Simulation summary

We ran r2SCAN on Ni$_{2}$Sc$_{3}$Zn (#123) and found that its formation enthalpy is -0.4 eV/atom.